Task: estimate the r2SCAN result for orthorhombic CaGaPtZn$_{2}$ (space group Imm2).
Answer: shortest Zn–Ga bond length 2.49 Å, shortest Pt–Ga bond length 2.50 Å, d$_{NN}$(Zn–Zn) 2.51 Å and shortest Ca–Zn bond length 3.16 Å

Task: estimate the r2SCAN result for monoclinic BaGd$_{2}$Te$_{3}$ (space group C2/m).
Answer: net spin moment 0.00 μB/atom

Q: What does r²SCAN+U give for the (1 0 0) monoclinic F$_{6}$InVZn surface (space group C2) (top layer a half-occupied layer of F, then a half-occupied layer of F and F)?
A: The surface formation energy is 0.43 J/m2.

Task: estimate the PBEsol result for Heusler NbCo2Al (space group Fm-3m) (+0.8% biaxial strain in the (001) plane) (remark: without LO-TO splitting).
Answer: highest-frequency Γ mode without LO–TO splitting 326 1/cm